DFT results

With TM, we obtain for the point defect Vac_Pd^× in Hf2Pd [Fd-3m, No. 227] (24-atom cell) a mean density of states in a window of roughly ±0.4 eV centred on E_F of 1.106 states/eV per atom.

Calculations on Ir2Pb3 [P-3m1, No. 164] with HSE06 (remark: doubtful: it relaxed to a cell whose proportions differ from the given one's by over 8%) yield a mean density of states in a window of roughly ±0.4 eV centred on E_F of 0.354 states/eV per atom.

With PBEsol, we obtain for Co2P2O7 [C2/m, No. 12] a mean density of states in a window of roughly ±0.4 eV centred on E_F of 0.544 states/eV per atom, a DOS spin polarization near E_F of -99.58 % and a maximum atom-resolved spin moment of 2.614 μ_B.

With r²SCAN, we obtain for Ru2Ni3 [C2/m, No. 12] a mean density of states in a window of roughly ±0.4 eV centred on E_F of 1.208 states/eV per atom, a DOS spin polarization near E_F of -36.71 % and a maximum atom-resolved spin moment of 0.818 μ_B.

Calculations on Ca6Pd2Ge [P31m, No. 157] with HSE06 yield a mean density of states in a window of roughly ±0.4 eV centred on E_F of 0.463 states/eV per atom.

With BEEF-vdW, we obtain for TaNi6In [P4/mmm, No. 123] (remark: doubtful: the average over energy may be far from the value at the Fermi level itself, and can even change the other way) a mean density of states in a window of roughly ±0.4 eV centred on E_F of 0.412 states/eV per atom.

Calculations on Cd2InSn [P21/m, No. 11] (on the lattice of Ag2InSn) with PBEsol yield a mean density of states in a window of roughly ±0.4 eV centred on E_F of 0.380 states/eV per atom.

With HISS, we obtain for CrPt3 [I4/mmm, No. 139] a mean density of states in a window of roughly ±0.4 eV centred on E_F of 0.629 states/eV per atom and a maximum atom-resolved spin moment of 3.571 μ_B. In the lab, CrPt3 (Pm-3m) shows an ordered moment of 2.22 μB (for Cr, 300 K, ordered alloy).

With r²SCAN, we obtain for Ti2CuAl [Pmmm] a mean density of states in a window of roughly ±0.4 eV centred on E_F of 0.838 states/eV per atom.

With r2SCAN+SOC, we obtain for the point defect Cu_Ca^× (next to 6 Au and 2 Cu) in Ca6Au5Cu [C2/m, No. 12] (36-atom cell) a mean density of states in a window of roughly ±0.4 eV centred on E_F of 0.528 states/eV per atom.

Calculations on AgRhF5 [C2/c] with PBEsol yield a mean density of states in a window of roughly ±0.4 eV centred on E_F of 0.693 states/eV per atom, a DOS spin polarization near E_F of -33.79 % and a maximum atom-resolved spin moment of 0.400 μ_B.

Calculations on the point defect Vac_Zn^× in Fe2IrZn [Cmmm, No. 65] (32-atom cell) with PBEsol yield a mean density of states in a window of roughly ±0.4 eV centred on E_F of 0.909 states/eV per atom, a DOS spin polarization near E_F of -21.12 %, a total magnetic moment per cell of 39.81 μ_B and a maximum atom-resolved spin moment of 2.451 μ_B.

Calculations on Au2Cu [P-1] with HSE06 yield a mean density of states in a window of roughly ±0.4 eV centred on E_F of 0.226 states/eV per atom.

With HSE06, we obtain for the point defect Ir_Pt (site 1 of 3) in Fe2Co3Pt5 [P4/mmm, No. 123] (20% Ir) (remark: doubtful: the cell isn't fully relaxed) a mean density of states in a window of roughly ±0.4 eV centred on E_F of 0.396 states/eV per atom, a DOS spin polarization near E_F of -50.35 %, a total magnetic moment per cell of 16.34 μ_B and a maximum atom-resolved spin moment of 3.555 μ_B.

With HSE06, we obtain for ordered Pd5Se0.5S3.5 [P1, No. 1] (-1% uniaxial strain along [010]) a mean density of states in a window of roughly ±0.4 eV centred on E_F of 0.319 states/eV per atom.

With MS0, we obtain for Nb6Mn4AgPd [I4/mmm, No. 139] a mean density of states in a window of roughly ±0.4 eV centred on E_F of 0.612 states/eV per atom.

With optB88-vdW, we obtain for Sb substituting for Si (site 5 of 5) in VMo4Si10 [I4/mmm] (5% Sb) a mean density of states in a window of roughly ±0.4 eV centred on E_F of 0.187 states/eV per atom.

Calculations on the point defect Zr_Ti (site 3 of 4) in HfTi4C2N3 [R3m, No. 160] (1 in 16) with r²SCAN yield a mean density of states in a window of roughly ±0.4 eV centred on E_F of 0.325 states/eV per atom.

Calculations on Cd3HgTl4Cl4 [I-42m, No. 121] (+2.4% biaxial strain in the (001) plane, other dimensions held) with r2SCAN+SOC (remark: doubtful) yield a mean density of states in a window of roughly ±0.4 eV centred on E_F of 0.093 states/eV per atom.

With WC, we obtain for ScPd2Zn3 [P6/mmm, No. 191] a mean density of states in a window of roughly ±0.4 eV centred on E_F of 0.546 states/eV per atom.

Calculations on the point defect La_i^× in La2PdSi3 [P6/mmm, No. 191] (24-atom cell) with HSE06 yield a mean density of states in a window of roughly ±0.4 eV centred on E_F of 0.323 states/eV per atom.

Calculations on the point defect Vac_Ba^× in Ba3Bi4O12 [Im-3, No. 204] (38-atom cell) with optPBE-vdW yield a mean density of states in a window of roughly ±0.4 eV centred on E_F of 0.151 states/eV per atom.

With r²SCAN, we obtain for a neutral Cu vacancy (site 4 of 4) in SrCu3 [C2/m] (36-atom cell) a mean density of states in a window of roughly ±0.4 eV centred on E_F of 0.434 states/eV per atom.

With MS2, we obtain for the point defect Vac_Rh^× in Mg2Rh2Si [P4/mbm, No. 127] (40-atom cell) a mean density of states in a window of roughly ±0.4 eV centred on E_F of 0.374 states/eV per atom.